Simulation summary

| Crystal | Space group | Case | Theory | Remark | Result |
|---|---|---|---|---|---|
| VCoPd | C2/m | - | r²SCAN | - | field gradient Vzz (V) 1.40 ×10²¹ V/m²; field gradient's asymmetry (V) 0.04; quadrupole coupling size (V) 1.76 MHz; highest NQR line (V) 0.377 MHz; field gradient Vzz (Co) -1.02 ×10²¹ V/m²; field gradient's asymmetry (Co) 0.65 |
| CoGa₃ | Cmcm | - | r²SCAN | - | unscreened plasma energy of free electrons 2.64 eV; least unscreened plasma energy over polarisations 2.11 eV; lowest plasmon 15.24 eV; sunlight absorbed by an opaque piece 42 %; daylight through a 10 nm film 12 %; width of hyperbolic range 0.00 eV |
| AgCuCoSn | Pmmm | [010]–[100] shear strain: +4.5% | r²SCAN | - | lowest optical phonon at the zone centre (negative if imaginary) 70.91 cm⁻¹ |
| Sr₃Pa₂MgP₆ | C2/m | - | r2SCAN+rVV10 | - | hole mass (along b) 1.5 m_e; hole mass (at 15° from a) 1.6 m_e; hole mass (at 15° from the normal to the ab plane) 4.1 m_e |
| brannerite-type zinc metavanadate | - | O vacancy (Vac_O), crystallographic site 4i, (x, y, z) = (0.31, 0, 0.43) | r2SCAN with HSE06 band edges | further charges may be stable | transition level above valence band (+2/+1) 2.25 eV; transition level below conduction band (+2/+1) 1.56 eV |
| Ru₂Sb₃ | R3̄c | - | LDA | - | density of states within about 0.2 eV of the Fermi level 0.646 states/eV per atom |
| epsilon-NiIn | P6/mmm | at 600 K | r²SCAN | - | frequency below which heat is carried (50%) 79 cm-1; frequency below which heat is carried (90%) 165 cm-1 |
| Cs₆AmS₄ | P6₃mc | - | HSE | - | calculated least direct gap 1.19 eV |
| T2-MgAl₂C₂ | - | Be at the Al position (BeAl), defect formation energy minimized over growth conditions | r2SCAN with HSE06 band edges | - | formation energy with Fermi level at valence band top (charge 0) 1.72 eV; formation energy with Fermi level at valence band top (charge -1) 1.74 eV |
| Cs2AgSrF6 | I4/mmm | - | r²SCAN | - | hole mass (in the ab plane) 9.3 m_e |
| SrRu₃Sb₃ | P6₃/m | - | r²SCAN | - | net moment 0.00 μB per atom |
| Zr₂CuSi₄ | Cmcm | - | r²SCAN | - | elastic constant (C11) 252 GPa; elastic constant (C12) 85.3 GPa; elastic constant (C13) 88.5 GPa; elastic constant (C22) 189 GPa; elastic constant (C23) 84.2 GPa; elastic constant (C33) 267 GPa |